Computed values

1. CTb2Te in P63/mmc: r2SCAN meta-GGA (remark: 4f moments left out) net moment 0.00 μB/formula unit
2. Fe2Ge2Mg in I4/mmm: r2SCAN meta-GGA net moment 4.48 μB/formula unit
3. Cu3F10Rb2V in C2/m: r2SCAN meta-GGA (remark: another spin order may be lower) net moment 4.0 μB/formula unit
4. trirutile LiNbO6W: HSE06 hybrid DFT net moment 0.00 μB/formula unit
5. BaFePtP2 in F222: TM net moment 0.00 μB/formula unit
6. BaAuIn2Sn in I4mm: r²SCAN+rVV10 net moment 0.00 μB/formula unit
7. ReFe2Si in Fm-3m: DFT (PBE) (remark: another spin order may be lower) net moment 2.66 μB/formula unit
8. CoMn3Ni4 in P4/mmm: PBEsol+SOC (remark: not the ground state) net moment 7.72 μB/formula unit
9. CoInSc2 in P4/mmm: N12 net moment 0.66 μB/formula unit
10. titanite-type AlCaO5Ta: r2SCAN meta-GGA net moment 0.00 μB/formula unit
11. BF5Pd in P21: r2SCAN meta-GGA net moment 0.00 μB/formula unit
12. Mg2O8Sn3 in P63mc: r2SCAN meta-GGA net moment 0.00 μB/formula unit
13. CaHMnSb in P4/nmm: OFR2 (remark: not the ground state) net moment 2.24 μB/formula unit
14. GaTi2Zn3 in R-3m: r2SCAN meta-GGA (remark: another spin order may be lower) net moment 2.40 μB/formula unit
15. VNb2O7 in Cm: PBE+U net moment 1.0 μB/formula unit
16. AlCo2Cu5 in C2/m: DFT (PBEsol) (remark: another spin order may be lower) net moment 1.76 μB/formula unit
17. PSU in P4/nmm: r2SCAN meta-GGA net moment 2.5 μB/formula unit
18. Ni2HfO4 in Cmmm: r²SCAN+U net moment 0.00 μB/formula unit
19. Tb3Au3Sb4 in I-43d: r2SCAN meta-GGA (remark: 4f moments left out) net moment 0.00 μB/formula unit
20. F6InMoZn in P312: r²SCAN+rVV10 net moment 3.00 μB/formula unit
21. CsScSe3Sn in Cmcm: r2SCAN meta-GGA net moment 0.00 μB/formula unit
22. Co2LiO4 in C2/c: r²SCAN+U net moment 0.00 μB/formula unit
23. KBi(SeO4)2 in R-3: r2SCAN meta-GGA net moment 0.00 μB/formula unit
24. Al2Au2InSn in P-4m2: BEEF-vdW net moment 0.00 μB/formula unit
25. O12PuTa4 in I4/mmm: r2SCAN meta-GGA net moment 0.00 μB/formula unit
26. LiNa3Te6U2 in C2/m: r²SCAN+rVV10 net moment 0.00 μB/formula unit
27. Co4GaTi in F-43m: mBEEF (remark: doubtful) net moment 3.92 μB/formula unit
28. PbPtBr6 in P42/m: r²SCAN+rVV10 net moment 0.00 μB/formula unit
29. Cr3Si in Pm-3n: optB86b-vdW net moment 0.00 μB/formula unit
30. Li3Be2(PO4)F4 in R3: r2SCAN meta-GGA net moment 0.00 μB/formula unit
31. CoMnO3 in R-3: LDA (VWN) (remark: not the ground state) net moment 5.34 μB/formula unit
32. Ca3Ge2LaMn2O12 in P-1: r2SCAN meta-GGA net moment 7.0 μB/formula unit